Calculated properties

crystal; space group; method; remark; result
barium manganese oxide BaMn2O4; #14; r2SCAN+rVV10; -; "cell volume (14 atoms) 194.2 Å³; volume per atom 13.87 Å³"
chromium iron gallium nitride Cr2FeGaN; #123; r²SCAN; doubtful; "cell volume 59.28 Å³; number of formula units Z 1; volume per atom 11.86 Å³"
potassium lithium thallium antimonide KLiTlSb; #160; PET-OMat-S (machine-learned potential); -; "conventional cell volume (hexagonal axes, 12 atoms) 402.9 Å³; volume per atom 33.57 Å³"
aluminum iridium oxide AlIr2O6; #60; r²SCAN; -; "conventional cell volume (Z = 4) 359.3 Å³; volume per atom 9.980 Å³"
lead zirconium titanium oxide Pb4Zr3TiO12; #4; HSE06; -; unit cell volume (40 atoms) 566.8 Å³
Li4BaZn; P-3m1; r²SCAN; -; "volume of the conventional unit cell (Z = 2) 314.0 Å³; volume per atom 26.17 Å³"
intermetallic La3Tl; #221; PET-OMat-S (machine-learned potential); -; unit cell volume (Z = 1) 131.1 Å³
GeO2; #33; PET-OMAD-S (machine-learned potential); -; "unit-cell volume 187.0 Å³; number of atoms in the cell 12"
AlCsTeS; #2; HSEsol; -; "unit cell volume 290.8 Å³; number of formula units Z 2"
sodium thallium aluminum fluoride NaTl2AlF6; #225; r²SCAN; -; "volume of the unit cell (Z = 4) 573.6 Å³; volume per atom 14.34 Å³"
Zn4HgS3Se2; #44; PET-OMat-S (machine-learned potential); -; "volume of the unit cell 455.6 Å³; number of formula units Z 2; volume per atom 22.78 Å³"
manganese nickel vanadium oxide MnNiV2O7; #5; r²SCAN; not the ground state; "volume of the unit cell 263.8 Å³; number of atoms in the cell 22"
lanthanum chromium oxide LaCrO3; #74; r2SCAN+U; -; unit-cell volume (Z = 4) 235.2 Å³
TaMoC2; P4/mmm; SevenNet-0 (machine-learned potential); -; unit cell volume (Z = 1) 43.69 Å³
KSbTe2; #15; PBEsol; -; "unit-cell volume 613.0 Å³; number of formula units Z 4; volume per atom 38.31 Å³"
intermetallic CaIn; #221; r²SCAN; -; "unit-cell volume 56.58 Å³; number of atoms in the cell 2"
titanium gallium silicide TiGaSi; #63; r²SCAN; -; volume of the unit cell (12 atoms) 179.5 Å³
intermetallic TiBi; #198; HSE06; -; unit cell volume (Z = 4) 168.9 Å³
scandium oxide Sc5O2; #15; r²SCAN; -; cell volume (Z = 4) 467.9 Å³
MgTiIrGa; F-43m; r²SCAN; -; unit cell volume (Z = 4) 238.6 Å³
SnTiGe2O8; #44; PBEsol; -; unit cell volume (Z = 2) 248.7 Å³
In2SiS; #115; PBEsol; -; "volume of the conventional unit cell 107.0 Å³; number of atoms in the cell 4"
titanium tin selenide TiSnSe; #156; r²SCAN; -; unit cell volume (3 atoms) 65.38 Å³
MgCdIn; F-43m; HSE06; -; "unit cell volume 305.6 Å³; number of atoms in the cell 12"
V4GaGe; P4/mmm; PET-OMat-S (machine-learned potential); -; "conventional cell volume (Z = 1) 83.36 Å³; volume per atom 13.89 Å³"
rutile (TiO2); -; r2SCAN+U; -; "volume of the conventional unit cell 62.70 Å³; number of formula units Z 2"
cesium technetium oxide Cs3TcO4; #121; HSE06; -; "cell volume V 396.5 Å³; number of atoms in the cell 16; volume per atom 24.78 Å³"
intermetallic MgPtPd4; #65; EAM (force field); -; cell volume (Z = 2) 186.0 Å³
intermetallic SrPt2AlSn; #11; r²SCAN; -; "volume of the unit cell (Z = 2) 216.1 Å³; volume per atom 21.61 Å³"
magnesium zinc nitride Mg2ZnN2; #156; r2SCANh; -; "unit cell volume 55.95 Å³; number of formula units Z 1; volume per atom 11.19 Å³"
MgBa2N6Ge6O6; #148; HSE06; -; "conventional cell volume (hexagonal axes, 63 atoms) 965.7 Å³; volume per atom 15.33 Å³"
intermetallic TaRh2; #63; MACE-MPA-0 (machine-learned potential); -; volume of the unit cell (Z = 4) 183.5 Å³